orthorhombic yttrium nickel silicide Y3Ni4Si4 (Immm, #71) by r2SCAN meta-GGA => average interband contribution to Im(ε) in the 800–2500 nm range 22